Computed values

Boltzmann equation in r2SCAN+U gives tetragonal MgNiO₂ (I4₁/amd, tetragonal) (temperature: 300) (remark: without scattering by spins) a mean lattice thermal conductivity in r2SCAN+U at 300 K of 37.0 W/(m K), a lattice thermal conductivity in its worst direction at 300 K by the Boltzmann equation in r2SCAN+U of 35.74 W/(m K) and a ratio of the best direction's lattice thermal conductivity to the worst's at 300 K by the Boltzmann equation in r2SCAN+U of 1.05.

r2SCAN+rVV10 predicts that triclinic In₁₇CmAs₆Se₃₆ (P1, triclinic) has a shear modulus of 11 GPa and a Young's modulus of 28 GPa.

PBEsol + spin-orbit coupling predicts that SnP (I4mm) has a plasma energy (a) of 8.8 eV and a plasma energy (c) of 3.6 eV.

r²SCAN predicts that MgZrTi2N4 (P4/mmm) has a density of 5.38 g/cm³, an energy above competing phases of 58 meV/atom, a cohesive energy of 6.22 eV/atom and a states at Fermi level of 0.24 per eV per atom.

r2SCAN+U+rVV10 predicts that cubic Cs₂MnSnCl₆ (Fm3̄m, cubic) has a calculated band gap of 2.9 eV.

HSE06 + spin-orbit coupling gives hexagonal Ba₃CrN₃ (P6₃/m, hexagonal) a undoped Seebeck coefficient (300 K) of -13 μV/K, a undoped Seebeck coefficient (600 K) of -16 μV/K and a undoped Seebeck coefficient (900 K) of -21 μV/K.

r2SCAN+rVV10 gives trigonal Ba₂Sn₄Te₅Se (P3̄m1, trigonal) a bulk modulus of 42 GPa.

GGA-PBEsol predicts that monoclinic In₂Ga₃P₄As (Cm, monoclinic) (under uniaxial strain of +1% in the [100] direction) has a volume of 23 Å³ per atom.

r2SCAN + spin-orbit coupling gives holes in La3Ga3Al2SnO14 (P321) a Seebeck coefficient at 300 K (doping 1e+18 per cm³) of 726 μV/K, a Seebeck coefficient at 300 K (doping 1e+19 per cm³) of 528 μV/K, a Seebeck coefficient at 300 K (doping 1e+20 per cm³) of 331 μV/K and a Seebeck coefficient at 300 K (doping 1e+21 per cm³) of 148 μV/K.

r²SCAN predicts that La2Cu4GaAl3 (P-4m2) has a bulk modulus of 89 GPa.

r²SCAN gives monoclinic CsRb₂Ca₂VMo₂O₁₂ (C2/c, monoclinic) a net moment of 0.0 μB per atom.

r2SCAN+rVV10 gives orthorhombic YbBr₂ (Pbcn, orthorhombic) an energy above hull of 15 meV/atom, a cohesive energy of 3.90 eV/atom, a density of 5.81 g/cm³ and a formation energy with spin-orbit coupling of -2.121 eV/atom.

HISS predicts that neutral titanium on the vanadium site in a sheet of TiV₂Se₆ (supercell size: 27 atoms) (remark: doubtful: this k-mesh is coarse for a metal) has a work function of 6.1 eV.

r²SCAN predicts that tetragonal LaRuIrSi₂ (I4̄m2, tetragonal) has a volume of 18 Å³ per atom.

r²SCAN predicts that orthorhombic CaMg₂ZnF₈ (Cmmm, orthorhombic) has an electron density of states mass of 0.56 m_e, an effective density of conduction states at 300 K of 1.1e+19 per cm³, a distance to the next conduction band of 2.69 eV, a hole mass of 4.1 m_e, a hole density of states mass of 18 m_e and an effective density of valence states at 300 K of 1.9e+21 per cm³.

r2SCAN+rVV10 with HSE06 band edges predicts that hexagonal PtSb(101̄0) on top of tetragonal KN₃(112) (remark: this method failed a lab check: a barrier's change between two metals on one substrate) has an electron barrier of 4.36 eV and a hole barrier of 1.16 eV.

HSE06+D3(BJ) gives orthorhombic AsF₃ (Pna2₁, orthorhombic) (at 3 GPa) a lowest optical phonon at the zone centre (negative if imaginary) of 28.61 cm⁻¹.

HSEsol gives monoclinic Cd₂Zn₂TeSe₃ (C2, monoclinic) a volume of 26 Å³ per atom.

r2SCAN+rVV10 predicts that orthorhombic Rb₂TlCl₃ (Immm, orthorhombic) has an energy above hull of 16 meV/atom, a cohesive energy of 3.24 eV/atom, a density of 3.92 g/cm³ and a formation energy with spin-orbit coupling of -1.881 eV/atom.

r²SCAN predicts that F on O's site next to a vacancy of Y in cubic Y2O3 (Ia-3) has a metastable transition level above valence band (0/-1) of 0.65 eV and a metastable transition level above valence band (-1/-2) of 0.70 eV.

GGA-PBEsol gives tetragonal CoPt₄ (I4/mmm, tetragonal) (ferromagnetic order) a volume of 14 Å³ per atom.

r2SCAN + spin-orbit coupling gives Mo3CoPtN (P213) an orbital moments (spins along a, Co) of 0.068 μB and an orbital moments (spins along a, Pt) of 0.012 μB.

BLYP predicts that CaMnIrGe2 (I-4m2) has a density of states within about 0.2 eV of the Fermi level of 0.350 states/eV per atom, a spin polarisation near the Fermi level of -7.43 % and a largest spin moment on one atom of 2.755 μB.

r2SCAN+rVV10 gives rhombohedral CrSn₃Se₆ (R3, rhombohedral) a states at the Fermi level per eV per atom of its element (Cr 3d) of 0.31, a states at the Fermi level per eV per atom of its element (Sn 5s) of 0.23, a states at the Fermi level per eV per atom of its element (Sn 5p) of 0.060 and a states at the Fermi level per eV per atom of its element (Se 4p) of 0.34.